DFT results

## Ag$_{7}$Ca$_{3}$Zn$_{4}$ (C2/m)
DFT (r2SCAN) results
Ca-3d N(E$_{F}$) per eV per Ca atom: 0.49
Ag-4d N(E$_{F}$) per eV per Ag atom: 0.037
Zn-3d N(E$_{F}$) per eV per Zn atom: 0.005

## Ag$_{2}$CoLa$_{5}$ (Pbam)
DFT (r2SCAN) results
La-5d N(E$_{F}$) per eV per La atom: 1.29
La-4f N(E$_{F}$) per eV per La atom: 0.12
Co-3d N(E$_{F}$) per eV per Co atom: 0.40
Ag-4d N(E$_{F}$) per eV per Ag atom: 0.054

## CoNbRuSc (F$\bar{4}$3m)
DFT (r2SCAN) results
Sc-3d N(E$_{F}$) per eV per Sc atom: 0.21
Nb-4d N(E$_{F}$) per eV per Nb atom: 0.65
Co-3d N(E$_{F}$) per eV per Co atom: 0.21
Ru-4d N(E$_{F}$) per eV per Ru atom: 0.17

## Pt$_{3}$RhTa$_{4}$ (C2/m)
DFT (r2SCAN) results
Ta-5d N(E$_{F}$) per eV per Ta atom: 0.74
Rh-4d N(E$_{F}$) per eV per Rh atom: 0.34
Pt-5d N(E$_{F}$) per eV per Pt atom: 0.23

## Sr3CuZn3 (C2/m)
DFT (r2SCAN) results
Sr-4d N(E$_{F}$) per eV per Sr atom: 0.87
Cu-3d N(E$_{F}$) per eV per Cu atom: 0.067
Zn-3d N(E$_{F}$) per eV per Zn atom: 0.005

## Ir$_{4}$La$_{2}$Si$_{3}$Sn (P$\bar{4}$m2)
DFT (r2SCAN) results
La-5d N(E$_{F}$) per eV per La atom: 0.48
La-4f N(E$_{F}$) per eV per La atom: 0.071
Ir-5d N(E$_{F}$) per eV per Ir atom: 0.36
Sn-5s N(E$_{F}$) per eV per Sn atom: 0.034
Sn-5p N(E$_{F}$) per eV per Sn atom: 0.36
Si-3p N(E$_{F}$) per eV per Si atom: 0.26

## Ag$_{2}$Ni$_{4}$Si$_{7}$ (C2/m)
DFT (r2SCAN) results
Ni-3d N(E$_{F}$) per eV per Ni atom: 0.13
Ag-4d N(E$_{F}$) per eV per Ag atom: 0.034
Si-3p N(E$_{F}$) per eV per Si atom: 0.13

## Ga$_{12}$PdY$_{3}$ (P4/mmm)
DFT (r2SCAN) results
Y-4d N(E$_{F}$) per eV per Y atom: 0.44
Pd-4d N(E$_{F}$) per eV per Pd atom: 0.27
Ga-4s N(E$_{F}$) per eV per Ga atom: 0.081
Ga-4p N(E$_{F}$) per eV per Ga atom: 0.24

## AlCu$_{2}$MgSe$_{4}$ (I$\bar{4}$2m)
DFT (r2SCAN) results
Cu-3d N(E$_{F}$) per eV per Cu atom: 1.07
Al-3p N(E$_{F}$) per eV per Al atom: 0.041
Se-4p N(E$_{F}$) per eV per Se atom: 0.72

## Ni9Sb2As (P4/mmm)
DFT (r2SCAN) results
Ni-3d N(E$_{F}$) per eV per Ni atom: 0.98
Sb-5s N(E$_{F}$) per eV per Sb atom: 0.035
Sb-5p N(E$_{F}$) per eV per Sb atom: 0.54
As-4s N(E$_{F}$) per eV per As atom: 0.051
As-4p N(E$_{F}$) per eV per As atom: 0.57

## Co$_{3}$ScZr$_{2}$ (P4/mmm)
DFT (r2SCAN) results
Sc-3d N(E$_{F}$) per eV per Sc atom: 0.33
Zr-4d N(E$_{F}$) per eV per Zr atom: 0.50
Co-3d N(E$_{F}$) per eV per Co atom: 0.17

## CuGe$_{3}$Pt$_{4}$Sr$_{2}$ (P$\bar{4}$m2)
DFT (r2SCAN) results
Sr-4d N(E$_{F}$) per eV per Sr atom: 0.39
Pt-5d N(E$_{F}$) per eV per Pt atom: 0.37
Cu-3d N(E$_{F}$) per eV per Cu atom: 0.15
Ge-4s N(E$_{F}$) per eV per Ge atom: 0.051
Ge-4p N(E$_{F}$) per eV per Ge atom: 0.55

## BaCa$_{2}$Zn$_{6}$ (P6/mmm)
DFT (r2SCAN) results
Ba-5d N(E$_{F}$) per eV per Ba atom: 0.96
Ca-3d N(E$_{F}$) per eV per Ca atom: 0.61
Zn-3d N(E$_{F}$) per eV per Zn atom: 0.005

## Ag$_{2}$AuBaZn (Imm2)
DFT (r2SCAN) results
Ba-5d N(E$_{F}$) per eV per Ba atom: 0.82
Ag-4d N(E$_{F}$) per eV per Ag atom: 0.036
Au-5d N(E$_{F}$) per eV per Au atom: 0.060
Zn-3d N(E$_{F}$) per eV per Zn atom: 0.005

## TaRh6Pt5 (Cmmm)
DFT (r2SCAN) results
Ta-5d N(E$_{F}$) per eV per Ta atom: 0.32
Rh-4d N(E$_{F}$) per eV per Rh atom: 1.28
Pt-5d N(E$_{F}$) per eV per Pt atom: 0.81

## Ga$_{4}$IrSr$_{2}$Zn$_{3}$ (P$\bar{4}$m2)
DFT (r2SCAN) results
Sr-4d N(E$_{F}$) per eV per Sr atom: 0.50
Ir-5d N(E$_{F}$) per eV per Ir atom: 0.87
Zn-3d N(E$_{F}$) per eV per Zn atom: 0.014
Ga-4s N(E$_{F}$) per eV per Ga atom: 0.056
Ga-4p N(E$_{F}$) per eV per Ga atom: 0.46